Computed values

HSE06 hybrid DFT run on hexagonal GdHBrCl (No. 187) finished: calculated VBM–CBM gap = 4.90 eV
r2SCAN meta-GGA run on tetragonal Fe4Co5 (No. 139) finished: Fe 3d orbital occupancy per atom = 6.7, band center ε_3d − EF of occupied Fe states = -3.19 eV, Co 3d orbital occupancy per atom = 7.7, band center ε_3d − EF of occupied Co states = -3.05 eV
r2SCAN+U+rVV10 run on triclinic CuFeBr3Cl (No. 1) finished: NN Fe–Cl separation = 2.24 Å, NN Cu–Cl separation = 2.28 Å, NN Fe–Br separation = 2.37 Å
r2SCAN+rVV10 run on monoclinic Rb3Sm2TmTe6 (No. 12) finished: electron effective mass along the a axis = 0.42 m0, b-axis electron effective mass = 0.43 m0, electron effective mass perpendicular to the ab plane = 0.73 m0